Computed values

We ran PBEsol on K2BaMgP2 [P-4m2] and found that its unit cell volume (Z = 1) is 189.3 Å³.
When Sr2CoTiO6 [Fm-3m] is calculated with r²SCAN+U, the unit cell volume (Z = 4) is 448.8 Å³.
When Ag2In2Se3S [C2] is calculated with r²SCAN+rVV10, the unit cell volume (16 atoms) is 423.0 Å³.
We ran r2SCAN on SSe2Te2Zn5 [I-4m2, #119] and found that its unit cell volume (20 atoms) is 485.3 Å³.
We ran r²SCAN+rVV10 on O8S3 [P1, #1] and found that its unit cell volume is 174.9 Å³, its number of formula units Z is 1 and its volume per atom is 15.90 Å³.
When PtSi [P2_13, #198] is calculated with PW91, the unit cell volume (8 atoms) is 122.9 Å³.
When BaCu2S2 [I4_1/amd, #141] is calculated with PBEsol, the unit cell volume is 479.8 Å³ and the number of formula units Z is 4.
When Al4Pt3 [C2/m, #12] is calculated with PBEsol, the unit cell volume is 239.8 Å³ and the number of atoms in the cell is 14.
When AgAuInSn [I-4m2, #119] is calculated with r²SCAN+rVV10, the unit cell volume is 164.2 Å³ and the number of atoms in the cell is 8.
We ran r2SCAN on CaH3N [Pmmn, #59] and found that its unit cell volume (Z = 2) is 126.2 Å³.
When fcc Pt is calculated with PET-OMAD-S (machine-learned potential), the unit cell volume is 59.99 Å³ and the number of atoms in the cell is 4.
We ran PBEsol on AgBr3Pb [Pm, #6] and found that its unit cell volume (5 atoms) is 178.7 Å³.